With PBEsol, we obtain for Ba3Al3CdAu4 [Cm, No. 8] an atomic volume of 24.2 Å3/atom.
Calculations on omega-phase titanium (calculated at 300 K) with r2SCAN (remark: metallic, and in good metals electrons carry most of the heat; the lattice part leaves out scattering by electrons, so may be too high) yield an electronic thermal conductivity κ_e at 300 K estimated using the Wiedemann-Franz law of 13 W/m-K, a lattice heat conductivity of 19 W/m-K, an isotopically pure κ_ph of 21 W/m-K, a κ_L at 100 nm grain size of 14 W/m-K, a lattice thermal diffusivity (D_lat) of 8.5 mm²/s, a constant-volume heat capacity of 2.26 MJ/(m³ K) and a heat-capacity-weighted anharmonic phonon linewidth as a percentage of frequency of 1.0. Experimentally, Ti (hcp, P63/mmc) has a thermal conductivity of 22 W/(m K) (298 K).
Calculations on Cu(Co)× in TaCo2Cu [P4/mmm, No. 123] (supercell size: 32 atoms) with PBEsol yield a density of states N(E) averaged over approximately E_F ± 0.4 eV of 0.537 states/eV per atom.
With r2SCAN+U+rVV10, we obtain for Fr2NaMoCl6 [Fm-3m, No. 225] a net magnetization of 0.00 Bohr magnetons per atom.
With r2SCAN+rVV10, we obtain for ZrHSI [R3m, No. 160] a m_e* of 1.10 m₀.
With PBEsol, we obtain for Ag5Sn [C2, No. 5] a Debye temperature derived from elastic moduli of 212.0 K.
Calculations on the (110) surface of TiPd2Zn3 [P4mm] (4.5 Å film) with PBEsol yield an E_vac − E_F of 4.47 eV.
With r2SCAN + SOC, we obtain for CaAg2O4 [I41/a, No. 88] (remark: The undoped crystal's own electrons and holes change the coefficient by 10 μV/K or more up to 10¹⁸ per cm³ at 900 K, and the second set's often at heavier doping and lower temperature too. Those values hang on the gap, and on giving electrons and holes the same relaxation time. r2SCAN usually makes a gap too narrow. HSE06 gives these bands a gap of 2.48 eV) a relaxation-time-normalized electrical conductivity of the undoped crystal at 900 K of 0.0047 ×10¹⁸ per Ω m s.
Calculations on aluminum niobate [I41md, No. 109] with WC yield a harmonic mean of the directional hole effective masses of 1.803 m₀.
With PBEsol, we obtain for Si6GeC5 [P31m, No. 157] (+1.5% shear deformation between [1-100] and [0001]) a softest optical mode frequency at q = 0 (negative if unstable) of 176.3 cm^-1.
Calculations on Mg3Zr4Al [P4/mmm, No. 123] with PBEsol yield a softest optical mode frequency at q = 0 (negative if unstable) of 80.29 cm^-1.
With PBEsol, we obtain for Sr2AgMg [P4/mmm, No. 123] a density of states N(E) averaged over approximately E_F ± 0.2 eV of 0.866 states/eV per atom, a Hill shear modulus of 13.95 GPa, an aggregate Young's modulus Y (VRH) of 35.43 GPa, a C11 of 43.66 GPa, a C12 of 15.94 GPa and a C13 of 20.34 GPa.